Calculations on Na2Cu2US4 [C2/m] with r2SCAN shifted to the HSE06 gap yield a computed E_onset − E_g of 0.36 eV, an E_onset (direct absorption, α = 10/μm) of 2.47 eV, an optical absorption coefficient for vertical transitions at a wavelength of 589 nm of 0.15 per μm and an ideal solar conversion efficiency of a 0.5 micron thick PV cell without phonon-assisted absorption of 13.2 %.

Calculations on Mn5Sb(PO4)6 [P1] with r2SCAN+U shifted to the HSE06 gap yield a computed E_onset − E_g of 0.10 eV, an E_onset (direct absorption, α = 10/μm) of 3.19 eV, an optical absorption coefficient for vertical transitions at a wavelength of 589 nm of 0.00 per μm and an ideal solar conversion efficiency of a 0.5 micron thick PV cell without phonon-assisted absorption of 8.1 %.

With r2SCAN shifted to the HSE06 gap, we obtain for LiMgHgF6 [C2/c] a computed E_onset − E_g of 0.01 eV, an E_onset (direct absorption, α = 10/μm) of 1.59 eV, an optical absorption coefficient for vertical transitions at a wavelength of 589 nm of 34 per μm and an ideal solar conversion efficiency of a 0.5 micron thick PV cell without phonon-assisted absorption of 30.5 %.

With r2SCAN+U shifted to the HSE06 gap, we obtain for Bi2CoO5 [C2/c] a computed E_onset − E_g of 0.00 eV, an optical absorption coefficient for vertical transitions at a wavelength of 589 nm of 14 per μm and an ideal solar conversion efficiency of a 0.5 micron thick PV cell without phonon-assisted absorption of 18.7 %.

Calculations on CuLi2I4 [No. 111] with r2SCAN+rVV10 shifted to the HSE06 gap yield a computed E_onset − E_g of 0.14 eV, an E_onset (direct absorption, α = 10/μm) of 1.50 eV, an optical absorption coefficient for vertical transitions at a wavelength of 589 nm of 21 per μm and an ideal solar conversion efficiency of a 0.5 micron thick PV cell without phonon-assisted absorption of 28.1 %.

With r2SCAN+rVV10 shifted to the HSE06 gap, we obtain for AuLaBaTe3 [No. 63] a computed E_onset − E_g of 0.58 eV, an E_onset (direct absorption, α = 10/μm) of 2.62 eV, an optical absorption coefficient for vertical transitions at a wavelength of 589 nm of 2.1 per μm and an ideal solar conversion efficiency of a 0.5 micron thick PV cell without phonon-assisted absorption of 16.7 %.

Calculations on RhTlF6 [No. 12] with r2SCAN+rVV10 shifted to the HSE06 gap yield a computed E_onset − E_g of 0.23 eV, an E_onset (direct absorption, α = 10/μm) of 3.15 eV, an optical absorption coefficient for vertical transitions at a wavelength of 589 nm of 0.00 per μm and an ideal solar conversion efficiency of a 0.5 micron thick PV cell without phonon-assisted absorption of 5.8 %.

Calculations on CaAgSeI [R-3m] with r2SCAN+rVV10 shifted to the HSE06 gap yield a computed E_onset − E_g of 0.07 eV, an E_onset (direct absorption, α = 10/μm) of 3.78 eV, an optical absorption coefficient for vertical transitions at a wavelength of 589 nm of 0.00 per μm and an ideal solar conversion efficiency of a 0.5 micron thick PV cell without phonon-assisted absorption of 10.8 %.

With r2SCAN shifted to the HSE06 gap, we obtain for Cd2OS [No. 62] a computed E_onset − E_g of 0.28 eV, an E_onset (direct absorption, α = 10/μm) of 2.95 eV, an optical absorption coefficient for vertical transitions at a wavelength of 589 nm of 5.6 per μm and an ideal solar conversion efficiency of a 0.5 micron thick PV cell without phonon-assisted absorption of 24.2 %.

With r2SCAN+rVV10 shifted to the HSE06 gap, we obtain for Bi2Ba6AsN [No. 14] a computed E_onset − E_g of 0.30 eV, an E_onset (direct absorption, α = 10/μm) of 1.97 eV, an optical absorption coefficient for vertical transitions at a wavelength of 589 nm of 15 per μm and an ideal solar conversion efficiency of a 0.5 micron thick PV cell without phonon-assisted absorption of 25.8 %.

Calculations on FeCe2BaS5 [No. 140] with r2SCAN shifted to the HSE06 gap yield a computed E_onset − E_g of 0.29 eV, an E_onset (direct absorption, α = 10/μm) of 2.30 eV, an optical absorption coefficient for vertical transitions at a wavelength of 589 nm of 0.00 per μm and an ideal solar conversion efficiency of a 0.5 micron thick PV cell without phonon-assisted absorption of 14.3 %.

Calculations on Rb2TlPbF6 [C2] with r2SCAN shifted to the HSE06 gap yield a computed E_onset − E_g of 0.35 eV, an E_onset (direct absorption, α = 10/μm) of 1.17 eV, an optical absorption coefficient for vertical transitions at a wavelength of 589 nm of 0.0088 per μm and an ideal solar conversion efficiency of a 0.5 micron thick PV cell without phonon-assisted absorption of 15.4 %.